{"compound": "CsZnSb", "space_group": "P63/mmc", "method": "r2SCAN+rVV10", "magnetic moment per formula unit [μB]": 0.00}